Q: What does r²SCAN give for TiMn2Se4 [Cm]?
A: The unit cell volume is 295.3 Å³ and the number of atoms in the cell is 14.

Task: estimate the r²SCAN result for Mn2PdGe [P4/mmm].
Answer: volume of the unit cell (Z = 1) 60.27 Å³

Q: What does r²SCAN give for TiNbO4 [I-4m2]?
A: The volume of the conventional unit cell (12 atoms) is 148.4 Å³ and the volume per atom is 12.37 Å³.

Q: What does HISS give for InTaO2 [R-3m]?
A: The cell volume V (hexagonal axes) is 173.2 Å³ and the number of formula units Z is 3.

Task: estimate the WC result for Ti6As2O [C2/m].
Answer: unit cell volume (18 atoms) 259.4 Å³

Task: estimate the r²SCAN result for Pb2HgBr4 [C2/m].
Answer: unit-cell volume 544.4 Å³ and number of atoms in the cell 14

Task: estimate the SevenNet-l3i5 (machine-learned potential) result for Ta3Ti3C4Si2 [P3m1].
Answer: cell volume 150.9 Å³ and number of atoms in the cell 12

Task: estimate the DFT-LDA result for Sn2ZrS2Se4 [P3m1].
Answer: volume of the conventional unit cell 212.7 Å³ and number of formula units Z 1

Q: What does MACE-MPA-0+D3(BJ) (machine-learned potential) give for ZrHfS4 [P-3m1]?
A: The volume of the conventional unit cell is 131.0 Å³, the number of formula units Z is 1 and the volume per atom is 21.83 Å³.

Task: estimate the r2SCAN+rVV10 result for Tl3RbBr4 [Im-3m].
Answer: unit cell volume (Z = 2) 502.1 Å³

Q: What does AM05 give for Si4C3 [R-3m]?
A: The unit-cell volume (hexagonal axes, 21 atoms) is 229.3 Å³ and the volume per atom is 10.92 Å³.

Q: What does Stillinger-Weber (force field) give for Cd2SeTe [P3m1]?
A: The unit cell volume is 368.8 Å³ and the number of formula units Z is 3.

Task: estimate the PBE+D3(BJ) result for In6Te2Se3S [Cm].
Answer: unit-cell volume 652.7 Å³ and number of atoms in the cell 24

Q: What does GGA-PBEsol give for LuSc5Se4O4 [P-1]?
A: The conventional cell volume is 232.1 Å³ and the number of formula units Z is 1.

Task: estimate the r²SCAN result for Be2SeS [P-42c].
Answer: unit cell volume 253.1 Å³ and number of atoms in the cell 16

Q: What does r²SCAN give for IrPt3 [Pm-3m]?
A: The cell volume is 60.02 Å³ and the number of atoms in the cell is 4.

Task: estimate the AM05 result for PtCu2Al2 [P3m1].
Answer: volume of the unit cell 72.51 Å³ and number of atoms in the cell 5

Q: What does r2SCAN+D3(BJ)-ATM give for BaSiTeO6 [P-6c2]?
A: The unit-cell volume is 248.7 Å³, the number of atoms in the cell is 18 and the volume per atom is 13.82 Å³.

Q: What does GGA-PBEsol give for TcCeBa2O6 [Fm-3m]?
A: The unit cell volume is 593.6 Å³ and the number of formula units Z is 4.

Q: What does r²SCAN give for InO2H [Cmc21]?
A: The cell volume V (16 atoms) is 180.0 Å³.

Q: What does GGA-PBEsol give for Zn3PdPt2Zr3 [P-62m]?
A: The volume of the unit cell is 152.5 Å³, the number of atoms in the cell is 9 and the volume per atom is 16.94 Å³.

Task: estimate the r²SCAN result for WHf3N3 [P4/nmm].
Answer: volume of the unit cell 172.2 Å³ and number of formula units Z 2

Task: estimate the MACE-MPA-0 (machine-learned potential) result for Ga2AlScO6 [R3].
Answer: volume of the unit cell (hexagonal axes) 304.4 Å³, number of atoms in the cell 30 and volume per atom 10.15 Å³

Task: estimate the r2SCAN+rVV10 result for AgKCl2 [P4/mmm].
Answer: unit cell volume 102.6 Å³, number of atoms in the cell 4 and volume per atom 25.66 Å³

Task: estimate the r²SCAN result for Yb4BaO5 [C2/m].
Answer: cell volume (20 atoms) 298.2 Å³

Q: What does rMS-RPBEl give for chalcopyrite AlAgSe2?
A: The unit-cell volume is 401.9 Å³ and the number of atoms in the cell is 16.

Task: estimate the MACE-MPA-0 (machine-learned potential) result for Nb2WV2C5 [R-3m].
Answer: volume of the unit cell (hexagonal axes) 308.4 Å³ and number of atoms in the cell 30

Task: estimate the r²SCAN result for TiNbAs [I4/mmm].
Answer: unit cell volume (Z = 4) 195.4 Å³

Task: estimate the DFT-LDA result for HfSSe [P21/m].
Answer: cell volume V (6 atoms) 130.9 Å³ and volume per atom 21.82 Å³

Q: What does r2SCAN+U give for TiNi3O5 [P63/mmc]?
A: The unit-cell volume is 203.0 Å³ and the number of formula units Z is 2.

Task: estimate the GFN1-xTB (tight binding) result for Si5GeC4 [Cm] (remark: doubtful: it relaxed to a cell whose proportions differ from the given one's by over 8%).
Answer: unit cell volume 276.9 Å³ and number of formula units Z 2

Q: What does GGA-PBE give for Co2SrGe2 [I4/mmm]?
A: The volume of the conventional unit cell is 178.3 Å³, the number of atoms in the cell is 10 and the volume per atom is 17.83 Å³.